DFT results

Boltzmann equation in r2SCAN predicts that IrNaS2 [R-3m, No. 166] (temperature: 300) has an orientation-averaged phonon thermal conductivity at room temperature from r²SCAN Boltzmann transport calculations of 11.65 W m-1 K-1, a r2SCAN phonon thermal conductivity κ_ph in the direction of poorest heat conduction at room temperature of 2.16 W m-1 K-1, a ratio of the largest to the smallest principal lattice thermal conductivity at room temperature calculated with r2SCAN of 7.6, a mean phonon Γ/ω (r2SCAN, 300 K) of 2.0 % and a relative coherence contribution to the lattice thermal conductivity at room temperature (BTE, r2SCAN) of 1 %.